tetragonal CrY2MgB (No. 123) | PBEsol+DMFT | largest lasting moment of a d shell in the paramagnet 3.051 μB | largest instantaneous moment of a d shell 3.387 μB
orthorhombic Cr2Te2ICl (No. 25) | r2SCAN+rVV10 | mean Bader charge (Cr) 1.14 e | mean Bader charge (Te) -0.58 e | mean Bader charge (I) -0.44 e | mean Bader charge (Cl) -0.67 e
rhombohedral IrAlMgNaO6 (No. 146) | r2SCAN+rVV10 | shear modulus 74 GPa | Young's modulus 190 GPa
tetragonal Pt2CaB2C (No. 139) | r2SCAN meta-GGA | interband ε2 (0.5 eV) 35 | interband ε2 (0.75 eV) 19 | interband ε2 (1 eV) 18 | interband ε2 (1.25 eV) 18 | interband ε2 (1.5 eV) 20 | interband ε2 (2 eV) 17
ScZnSn2 (P4/mmm) | r2SCAN meta-GGA | colour CIELAB (L*) 85 | colour CIELAB (a*) 0.00 | colour CIELAB (b*) 4 | colour CIELAB (C*) 4
monoclinic ThSO7Te (No. 14) | r2SCAN meta-GGA | field gradient Vzz (Th) 25.8 ×10²¹ V/m² | field gradient's asymmetry (Th) 0.95 | quadrupole coupling size (Th) 1941 MHz | highest NQR line (Th) 517 MHz | field gradient Vzz (Te) -49.1 ×10²¹ V/m² | field gradient's asymmetry (Te) 0.35
trigonal Np2YO6 (No. 164) | r2SCAN meta-GGA | calculated band gap 0.00 eV
tetragonal hafnium silicate (HfSiO4) (No. 141), La_Hf-Va_O complex | HSE06 hybrid DFT | metastable transition level above valence band (+1/0) 3.92 eV | metastable transition level below conduction band (+1/0) 3.32 eV | metastable transition level above valence band (0/-1) 3.46 eV | metastable transition level below conduction band (0/-1) 3.78 eV
CaSn0.25Ru0.75O3 (No. 62), random solid solution | r2SCAN meta-GGA | mean sizes of spin moments in atomic spheres (Ru) 1.13 μB | mean sizes of spin moments in atomic spheres (O) 0.12 μB
CaMg2Ga4 (C2/c) | r2SCAN meta-GGA | unscreened plasma energy of free electrons 4.01 eV | least unscreened plasma energy over polarisations 3.28 eV | lowest plasmon 12.96 eV | plasmonic quality −ε1/ε2 at 633 nm 0.09 | sunlight absorbed by an opaque piece 38 % | daylight through a 10 nm film 20 %
orthorhombic InPd9La2 (No. 65) | r2SCAN meta-GGA | mean Bader charge (La) 1.69 e | mean Bader charge (Pd) -0.44 e | mean Bader charge (In) 0.55 e
orthorhombic ZnSr2As2 (No. 72) | r2SCAN+rVV10 | highest phonon frequency 224 cm-1 | highest longitudinal phonon frequency at gamma 219 cm-1 | mean phonon frequency 127 cm-1 | Debye temperature of the mean phonon frequency 244 K | widest phonon gap 0 cm-1 | zero point energy 23.7 meV/atom